DFT results

With DFT-r2SCAN, we obtain for Rh5Pt3 in P4/mmm an E_hull of 4 meV/atom, a cohesive energy of 5.55 eV per atom, a DOS at the Fermi level of 1.43 per eV per atom, a bare electronic specific heat coefficient γ of 27.04 mJ/(mol K²), a D_calc of 15.94 g/cm3 and a SOC-corrected formation energy of -0.026 eV per atom. Calculations on ScRu2Ga in Fm-3m with DFT-r2SCAN yield an E_hull of 55 meV/atom, a cohesive energy of 5.32 eV per atom, a DOS at the Fermi level of 1.13 per eV per atom, a bare electronic specific heat coefficient γ of 10.64 mJ/(mol K²) and a D_calc of 8.89 g/cm3. Calculations on Cr₂P₃O₁₀ in P2₁/m, No. 11 with r²SCAN+U yield an E_hull of 62 meV/atom, a DOS at the Fermi level of 0.18 per eV per atom, a bare electronic specific heat coefficient γ of 6.3 mJ/(mol K²) and a D_calc of 3.43 g/cm3. With DFT-r2SCAN, we obtain for Ni₈HfY₃ in R3m, No. 160 an E_hull of 52 meV/atom, a cohesive energy of 5.02 eV per atom, a DOS at the Fermi level of 0.57 per eV per atom, a bare electronic specific heat coefficient γ of 16.2 mJ/(mol K²), a D_calc of 8.65 g/cm3 and a SOC-corrected formation energy of -0.363 eV per atom. Calculations on Pu₃Rb₅O₁₂ in P6̄2m, No. 189 with r²SCAN+U yield an E_hull of 22 meV/atom, a DOS at the Fermi level of 0.05 per eV per atom, a bare electronic specific heat coefficient γ of 2.2 mJ/(mol K²), a D_calc of 5.94 g/cm3 and a density of states at the Fermi level with spin-orbit coupling of 0.05 per eV per atom. With DFT-r2SCAN, we obtain for Rh₂NiSr₈ in P1̄, No. 2 an E_hull of 101 meV/atom, a cohesive energy of 2.78 eV per atom, a DOS at the Fermi level of 0.58 per eV per atom, a bare electronic specific heat coefficient γ of 15.2 mJ/(mol K²) and a D_calc of 3.70 g/cm3. With DFT-r2SCAN, we obtain for Pd₅Sr₂As₃ in Ibam, No. 72 an E_hull of 50 meV/atom, a cohesive energy of 4.05 eV per atom, a DOS at the Fermi level of 0.58 per eV per atom, a bare electronic specific heat coefficient γ of 13.6 mJ/(mol K²) and a D_calc of 7.74 g/cm3. Calculations on Y2Rh in Pnma with DFT-r2SCAN yield an E_hull of 35 meV/atom, a cohesive energy of 5.19 eV per atom, a DOS at the Fermi level of 0.93 per eV per atom, a bare electronic specific heat coefficient γ of 6.60 mJ/(mol K²) and a D_calc of 6.34 g/cm3.